First-principles data

Task: estimate the MACE-MPA-0 (machine-learned potential) result for the copper iron aluminum oxide Cu2FeAlO4 (P-3m1).
Answer: unit cell volume 88.38 Å³ and number of atoms in the cell 8